r2SCAN + spin-orbit coupling gives holes in Y3NbO7 in C2221 a max. power factor/τ (T = 300 K) of 6.8 ×10¹⁰ W/(m K² s), a max. power factor/τ (T = 600 K) of 17 ×10¹⁰ W/(m K² s) and a max. power factor/τ (T = 900 K) of 23 ×10¹⁰ W/(m K² s).

r2SCAN+rVV10 predicts that germanium-tellurium-sulfur glass (32 at.% Ge, 30 at.% Te and 38 at.% S) (remark: a learned potential made the glass) has a mass density of 4.08 g/cm3.

r2SCAN meta-GGA predicts that B1 Hf1 Rh2 Ru1 in P4/mmm has an E_f of -0.71 eV atom⁻¹.

r2SCAN meta-GGA gives O6 Ru2 Yb1 in P-31m a 5d orbital population per Yb atom (occupied states) of 1.0, a band center ε_5d − E_VBM of occupied Yb states of -4.54 eV, a 4f orbital population per Yb atom (occupied states) of 13.2, a band center ε_4f − E_VBM of occupied Yb states of -1.59 eV, a 4d orbital population per Ru atom (occupied states) of 5.7 and a band center ε_4d − E_VBM of occupied Ru states of -4.30 eV.

LAK gives tetragonal CsPb2Br5 in I4/mcm an elastic tensor component C33 of 18.8 GPa, an elastic tensor component C44 of 9.1 GPa and an elastic tensor component C66 of 15.0 GPa.

r2SCAN meta-GGA predicts that Pd1 Rh2 Sc4 in R-3m has a λ_dip (reflectance) of 410 nm and a minimum reflectance of the dip of 35 %.

r2SCAN+rVV10 gives La2 S2 Te1 in Immm an average on-site IFC (La) of 121 N/m, an average on-site IFC (Te) of 65 N/m and an average on-site IFC (S) of 93 N/m.

r2SCAN meta-GGA predicts that ScHfCoIr in F-43m has a magnetic moment at the Sc site of -0.12 μ_B, a magnetic moment at the Hf site of -0.13 μ_B, a magnetic moment at the Co site of 1.51 μ_B and a magnetic moment at the Ir site of 0.18 μ_B.

BEEF-vdW gives Mo2 Pd1 Pt7 W2 in Pmm2 a density of states within about 0.4 eV of the Fermi energy of 0.580 states/eV per atom.

AM05 predicts that Ag1 Au3 Zn2 in P4/mmm (cell parameters taken from Au3AgCu2) has a density of states within about 0.2 eV of the Fermi energy of 0.295 states/eV per atom.

r2SCAN+rVV10 gives Ga2 Ge1 Te1 in I-42d an E_f of -0.23 eV atom⁻¹.

HSE06 hybrid DFT predicts that ordered ZnLuAl0.5Ga0.5SeTe3 in P1 has a cell volume per atom of 32.8 Å³/atom.

r2SCAN meta-GGA predicts that O45 S8 Ta8 in R-3 has a mean Bader basin volume V_Bader of Ta of 9.2 Å3, a mean Bader basin volume V_Bader of S of 3.5 Å3 and a mean Bader basin volume V_Bader of O of 15.5 Å3.

r2SCAN meta-GGA predicts that Ba2 Ga1 Se3 in P21 has a cell volume per atom of 31.4 Å³/atom.

r2SCAN meta-GGA predicts that ZnAuF5 in P-1 (at 300 K) has a 50% thermal conductivity accumulation frequency of 47 1/cm and a 90% thermal conductivity accumulation frequency of 182 1/cm.

r2SCAN meta-GGA predicts that K2 O9 Si3 Ti1 in R3 (remark: without LO-TO splitting) has a maximum zone-center phonon frequency (no LO-TO splitting) of 1119 1/cm.